TlSb(PO4)2 [P-3]; r2SCAN+rVV10; volume of the conventional unit cell (Z = 1): 169.2 Å³
TiO2 [P4_2/nmc]; r2SCAN; volume of the conventional unit cell (Z = 2): 59.02 Å³
Ca2CoPtN2 [Pmmm]; PBEsol; volume of the conventional unit cell (6 atoms): 91.46 Å³
In2Si2O7 [C2/m]; r2SCAN; volume of the conventional unit cell: 264.7 Å³; number of atoms in the cell: 22
CoAg [P-6m2]; PET-OMat-S (machine-learned potential); volume of the conventional unit cell (2 atoms): 29.10 Å³
Zn3MoN4 [Pmn21]; r2SCAN; volume of the conventional unit cell (Z = 2): 193.6 Å³
AgCu2Al2In2 [Amm2]; r2SCAN+D4; volume of the conventional unit cell (28 atoms): 476.2 Å³
LiV3(BO3)2(CO3)2 [P-1]; r2SCAN; volume of the conventional unit cell (20 atoms): 180.8 Å³; volume per atom: 9.040 Å³
PrOS [Cmce]; HSE06; volume of the conventional unit cell: 453.8 Å³; number of atoms in the cell: 24
VCoSi [F-43m]; PBEsol; volume of the conventional unit cell: 155.3 Å³; number of atoms in the cell: 12
Ga4BAs5 [I-4m2]; GFN1-xTB (tight binding); volume of the conventional unit cell: 432.1 Å³; number of formula units Z: 2
TiSiC2 [P-4m2]; r2SCAN+rVV10; volume of the conventional unit cell: 46.86 Å³; number of atoms in the cell: 4
Mg4Zn3O7 [R3m]; MACE-MPA-0+D3(BJ) (machine-learned potential); volume of the conventional unit cell (hexagonal axes): 403.4 Å³; number of atoms in the cell: 42; volume per atom: 9.605 Å³
ZrPtNiPd3 [R3m]; SevenNet-l3i5 (machine-learned potential); volume of the conventional unit cell (hexagonal axes): 287.6 Å³; number of formula units Z: 3
SrLaAgIn [F-43m]; PBEsol; volume of the conventional unit cell (16 atoms): 465.1 Å³
GaAlNP [Pmm2]; SevenNet-0 (machine-learned potential); volume of the conventional unit cell (Z = 1): 62.90 Å³
body-centered tetragonal In; PBE; volume of the conventional unit cell (2 atoms): 54.92 Å³
Sn2GeC5 [Imm2]; SevenNet-l3i5 (machine-learned potential) (remark: doubtful: it relaxed to a cell whose proportions differ from the given one's by over 8%); volume of the conventional unit cell (Z = 4): 435.5 Å³; volume per atom: 13.61 Å³
GdTeSe2O [P4/nmm]; r2SCAN; volume of the conventional unit cell (10 atoms): 225.9 Å³
AgBiSnSe3 [C2/m]; r2SCAN+rVV10; volume of the conventional unit cell: 607.9 Å³; number of formula units Z: 4
MgBe2H6 [P21/c]; r2SCAN; volume of the conventional unit cell: 325.8 Å³; number of atoms in the cell: 36
Pd9Cu2Au [P4/mmm]; r2SCAN; volume of the conventional unit cell: 175.3 Å³; number of atoms in the cell: 12
HfTaB3 [Cmcm]; PBEsol; volume of the conventional unit cell: 231.2 Å³; number of formula units Z: 4
MnInZrS3 [Cmcm]; r2SCAN; volume of the conventional unit cell: 518.2 Å³; number of atoms in the cell: 24; volume per atom: 21.59 Å³